Simulation summary

Ni5Pd4 in I4/mmm
functional: DFT-r2SCAN
theoretical density: 10.5 g/cm3

Al4Si in I4/m
functional: DFT-r2SCAN
theoretical density: 2.94 g/cm3
energy relative to competing phases: 119 meV per atom
E_coh per atom: 3.70 eV atom⁻¹
Fermi-level density of states: 0.40 per eV per atom

Ta3Fe2Si in Cmcm
functional: DFT-r2SCAN
theoretical density: 12.93 g/cm3
energy relative to competing phases: 91 meV per atom
E_coh per atom: 6.58 eV atom⁻¹
Fermi-level density of states: 0.51 per eV per atom

alpha-Cs2CdI4 in P21/m
functional: r²SCAN+rVV10
theoretical density: 4.43 g/cm3
energy relative to competing phases: -5 meV per atom
E_coh per atom: 2.59 eV atom⁻¹

glassy FeCoB (atomic ratio Fe:Co:B = 49:22:29)
functional: DFT-r2SCAN
remark: a learned potential made the glass
density (d): 7.452 g/cm3
average CN: 12.05
mean bond length ⟨d⟩: 2.403 angstrom
formation energy: -0.023 eV atom⁻¹

Ca3Pr3Th2Zn4 in P4/mmm
functional: DFT-r2SCAN
theoretical density: 5.88 g/cm3
Fermi-level density of states: 0.783 per eV per atom

LiMoO2 in R-3m
functional: r²SCAN+U
theoretical density: 5.51 g/cm3
energy relative to competing phases: -32 meV per atom

SrPd2Bi2 in P4/nmm
functional: r²SCAN+rVV10
theoretical density: 9.48 g/cm3

Sc4IrCu3 in P4/mmm
functional: DFT-r2SCAN
theoretical density: 6.933 g/cm3
mean nearest-neighbor separation: 2.791 angstrom
a: 3.215 angstrom
cell parameter along the c axis: 13.04 angstrom
average Ir-site bond length (8 nearest neighbors): 2.792 angstrom

Sc5In2N7 in C2/m, C2/m atomic arrangement with 48% mixed pairs
functional: DFT-r2SCAN
theoretical density: 5.542 g/cm3
mean nearest-neighbor separation: 2.241 angstrom
a: 10.65 angstrom
unit cell dimension b: 3.231 angstrom
cell parameter along the c axis: 9.668 angstrom
β angle of the conventional unit cell: 95.95 degrees

ordered Sc0.5Ga0.5N in Pnma
functional: DFT-r2SCAN
theoretical density: 5.21 g/cm3
energy relative to competing phases: 311 meV per atom
E_coh per atom: 5.22 eV atom⁻¹

YSe2 in Immm
functional: DFT-r2SCAN
theoretical density: 5.294 g/cm3
mean nearest-neighbor separation: 2.659 angstrom
a: 4.085 angstrom
unit cell dimension b: 5.678 angstrom
cell parameter along the c axis: 13.35 angstrom
average Y-site bond length (6 nearest neighbors): 2.945 angstrom

SrCu2F6 in C2/c
functional: DFT-r2SCAN
theoretical density: 4.33 g/cm3
energy relative to competing phases: 31 meV per atom
E_coh per atom: 4.27 eV atom⁻¹

MgFe2F6 in Pnnm
functional: r²SCAN+U
theoretical density: 3.69 g/cm3

CoPt3 in Cmmm
functional: DFT-r2SCAN
theoretical density: 18.57 g/cm3
energy relative to competing phases: 71 meV per atom
E_coh per atom: 5.51 eV atom⁻¹
Fermi-level density of states: 0.87 per eV per atom

BiSO in I4/mmm
functional: DFT-r2SCAN
theoretical density: 7.528 g/cm3
mean nearest-neighbor separation: 2.249 angstrom
a: 3.929 angstrom
cell parameter along the c axis: 14.69 angstrom
average S-site bond length (first coordination sphere): 2.068 angstrom